DFT results

Compound & Space group & Functional & Remark & Total magnetic moment [μB/formula unit] \\
\hline
Co2CsSe2 & No. 139 & r2SCAN & other calculations of this phase find no net moment & 4.96 \\
CuNi5 & No. 38 & r2SCAN & - & 3.40 \\
CuAgIBr & No. 160 & r2SCAN+rVV10 & - & 0.00 \\
VNb4N5 & No. 139 & PBE & another spin order may be lower & 1.26 \\
VCaLiO4 & No. 63 & r2SCAN & - & 0.00 \\
tetragonal NbDyO4 & - & HSE06 & 4f moments left out & 0.00 \\
BiK2Br6 & No. 14 & r2SCAN+rVV10 & - & 0.00 \\
TaCrSe4 & No. 31 & LDA & another spin order may be lower & 2.57 \\
CsCoHfI7 & R3m & PBE & - & 0.00 \\
MnCuKCl5 & No. 15 & r2SCAN+U+rVV10 & - & 4.0 \\
DyCdGa & P63mc & r2SCAN & 4f moments left out & 0.00 \\
GePo2O6 & No. 14 & r2SCAN & - & 0.00 \\
Na3N & No. 166 & r2SCAN & - & 0.00 \\
In2Mg5BaTe & No. 139 & r2SCAN+rVV10 & - & 0.00 \\
Al2ZnGeN4 & No. 121 & r2SCAN+rVV10 & - & 0.00 \\
lithium niobate-type FeTiO3 & - & PBEsol & other calculations of this phase find no net moment & 4.0 \\
SmLiSe2 & No. 156 & r2SCAN & 4f moments left out & 0.00 \\
In4Zn2HgSe9 & No. 156 & r2SCAN+rVV10 & - & 0.00 \\
La3Se4 & No. 220 & B3LYP & - & 0.00 \\
ReAu2Cl6 & R-3 & optB86b-vdW & not the ground state & 3.00 \\
Al5Pd2Sr & No. 71 & r2SCAN & - & 0.00 \\
MoKCs2BrCl5 & No. 107 & PBEsol & another spin order may be lower & 3.0 \\
AgTe3 & No. 14 & r2SCAN & - & 0.00 \\
NiPdCo & No. 12 & r2SCAN & - & 3.05 \\